Formula  Symmetry  System  Functional  Result
AsB2N  P-4m2  -  PET-OMAD-S (machine-learned potential)  lowest q = 0 optical phonon frequency ν_opt (minus sign if imaginary) 298.3 cm⁻¹; direction-averaged CLTE at 300 K 2.732 ppm/°C; basal-plane linear expansion coefficient α⊥ at 300 K 8.195 ppm/°C; CTE ∥ c at 300 K -8.192 ppm/°C; overall Grueneisen parameter (T = 300 K) 0.604; heat capacity at constant pressure (300 K) 61.56 J/(mol K)
inverse perovskite AlNSc3  -  -  PBEsol, quasi-harmonic to first order, at constant pressure, with the electrons' part, if any  Cp at 300 K (PBEsol) 109.0 J/(mol K)
orthorhombic TiNiSi  Pnma  -  PBEsol, quasi-harmonic to first order, at constant pressure, with the electrons' part, if any  Cp at 300 K (PBEsol) 66.3 J/(mol K)
ZnAl2SnAs4  I-4  temperature: 300  self-consistent phonons (a learned potential corrected by r2SCAN, on DFT's structure as the potential relaxed it when warm)  vibrational free energy F_vib at T = 300 K (SCPH, r²SCAN-corrected ML potential) -12.7 meV atom⁻¹; vibrational entropy at 300 K from SCPH with an r2SCAN-corrected machine-learning potential 250.4 J/(mol K); temperature above which the structure is dynamically stable by SCPH with a machine-learning potential corrected to r2SCAN 0.0 K